First-principles data

Na2InGaTe4 (No. 82) was studied in r²SCAN+rVV10, where its total magnetization equals 0.00 μB per formula unit.

Within HISS, HfTi2VSe8 (P2/m) (remark: another spin order may be lower) is found to have a total magnetization of 1.83 μB per formula unit.

Ag2CdSiTe3S (No. 8) was studied in r²SCAN+rVV10, where its total magnetization equals 0.00 μB per formula unit.

Within r²SCANh, Na2CdS2 (No. 72) is found to have a total magnetization of 0.00 μB per formula unit.

K2MnI4 (No. 11) was studied in r²SCAN+U+rVV10, where its total magnetization equals 0.00 μB per formula unit.

Within r2SCAN meta-GGA, SrAgSi3 (No. 107) is found to have a total magnetization of 0.00 μB per formula unit.

Within DFT-LDA, Co3Cu2 (No. 164) (remark: another spin order may be lower) is found to have a total magnetization of 4.65 μB per formula unit.

LiGaF4 (No. 20) was studied in r2SCAN meta-GGA, where its total magnetization equals 0.00 μB per formula unit.

Within r2SCAN meta-GGA, Zn5CrNi2O8 (P4/mmm) (remark: another spin order may be lower) is found to have a total magnetization of 7.27 μB per formula unit.

BiNbReO6 (P-1) was studied in HSE06 hybrid DFT, where its total magnetization equals 0.00 μB per formula unit.

Within DFT (PBEsol), CsSe4S5 (No. 2) is found to have a total magnetization of 0.00 μB per formula unit.

MnNiRhPt (No. 47) was studied in r2SCAN meta-GGA, where its total magnetization equals 1.30 μB per formula unit.

MgPt2Cd (P4/mmm) was studied in r2SCAN meta-GGA, where its total magnetization equals 0.00 μB per formula unit.

Within r2SCAN meta-GGA, Pd5Si2F2 (No. 2) is found to have a total magnetization of 0.00 μB per formula unit.

Within r²SCAN+rVV10, Ce6SbS12 (No. 148) is found to have a total magnetization of 0.00 μB per formula unit.

CoNi4Be8 (No. 10) was studied in r2SCAN meta-GGA, where its total magnetization equals 0.00 μB per formula unit.

Within r2SCAN meta-GGA, FeCo4Pd (No. 191) (remark: another spin order may be lower) is found to have a total magnetization of 10.79 μB per formula unit.

Ti2TaPt (No. 40) was studied in r2SCAN meta-GGA, where its total magnetization equals 0.00 μB per formula unit.

Within r2SCAN meta-GGA, Ni2BeSi2 (No. 156) is found to have a total magnetization of 0.00 μB per formula unit.

NdGaO3 (No. 167) was studied in r2SCAN meta-GGA (remark: 4f moments left out), where its total magnetization equals 0.00 μB per formula unit.

Within DFT (PBE), YB (No. 166) is found to have a total magnetization of 0.00 μB per formula unit.

SmMnO3 (P63cm) was studied in r²SCAN+U (remark: 4f moments left out; the magnetic order is undecided), where its total magnetization equals 1.33 μB per formula unit.

Ga2GeSe (No. 122) was studied in HSE06 hybrid DFT, where its total magnetization equals 0.00 μB per formula unit.

Mn2Pd9Al (P4/mmm) was studied in r2SCAN meta-GGA, where its total magnetization equals 0.00 μB per formula unit.